According to r2SCAN, Heusler FeCo2Ge [Fm-3m] has a bulk modulus of 212 GPa. At the HSE06 level, V_{Sn}-Nb_{Sn} in rutile tin dioxide (remark: Nb_Sn–v_Sn can rearrange into a lower defect; v_Sn can rearrange into a lower defect) shows an E_bind ((Nb_{Sn}–V_{Sn})^-2 from Nb_{Sn}^+1 + V_{Sn}^-3, positive means attraction) of 2.95 eV.